Computed values

HSE06 hybrid DFT predicts that P on Si's site next to interstitial H in HfSiO4 (I41/amd) (remark: the host may rearrange around P_Si–H_i(-6); some electrons of P_Si–H_i(-6) may be the host's own; P_Si–H_i(-6) may not be converged) has a metastable transition level (-5/-6) above Ev of 6.13 eV and a metastable transition level (-5/-6) below Ec of 1.11 eV.
r2SCAN meta-GGA predicts that CaCu3P2 (#12) has a C11 of 184 GPa, a C12 of 62.4 GPa, a C13 of 71.7 GPa, a C22 of 181 GPa, a C23 of 56.3 GPa and a C33 of 164 GPa.
r2SCAN meta-GGA predicts that Zn2OS (I-42d) has an average Zn vibrational frequency ωav of 165 cm^-1, an average O vibrational frequency ωav of 426 cm^-1 and an average S vibrational frequency ωav of 286 cm^-1.
HSE06 hybrid DFT gives Ag2CuMgF6 (#14) a theoretical min. direct gap of 3.91 eV.
r2SCAN meta-GGA gives Y2NbRh5Ga2 (#127) a partial DOS of Y 4d states at EF per eV and Y atom of 0.25, a partial DOS of Nb 4d states at EF per eV and Nb atom of 0.41, a partial DOS of Rh 4d states at EF per eV and Rh atom of 0.37, a partial DOS of Ga 4s states at EF per eV and Ga atom of 0.047 and a partial DOS of Ga 4p states at EF per eV and Ga atom of 0.21.
r2SCAN meta-GGA gives MgSbF6 (#148) a modulus of the antimony nuclear quadrupole coupling e²Qq/h of 13.6 MHz, a highest-frequency Sb NQR line of 4.07 MHz, a fluorine electric field gradient (Vzz) of 12.7 ×10²¹ V/m² and a F-site field-gradient asymmetry parameter of 0.14.
r2SCAN meta-GGA gives CoNi2Pt6 (#2) a heat of formation of -0.1 eV per atom.
r2SCAN meta-GGA gives BaSm2PdO5 (#127) an rms displacement of Ba along c at 298 K of 0.094 angstrom, a root-mean-square displacement of barium perpendicular to the c axis at 298 K of 0.086 angstrom, an rms displacement of Sm along c at 298 K of 0.068 angstrom, a root-mean-square displacement of samarium perpendicular to the c axis at 298 K of 0.063 angstrom, an rms displacement of Pd along c at 298 K of 0.052 angstrom and a root-mean-square displacement of palladium perpendicular to the c axis at 298 K of 0.063 angstrom.